Calculated properties

When Sc<sub>13</sub>Os<sub>3</sub>Br<sub>16</sub> in Pnnm is calculated with r²SCAN+rVV10, the net spin moment with SOC is 0.93 μB per formula unit.
We ran r²SCAN on Pd<sub>5</sub>Pt<sub>6</sub>Al in Cmmm and found that its net spin moment with SOC is 0.00 μB per formula unit.
When KPt<sub>3</sub>O<sub>6</sub> in Cmmm is calculated with r²SCAN, the net spin moment with SOC is 0.61 μB per formula unit.
We ran r²SCAN on Th<sub>3</sub>NbN<sub>6</sub> in Cmc2<sub>1</sub> and found that its net spin moment with SOC is 0.82 μB per formula unit.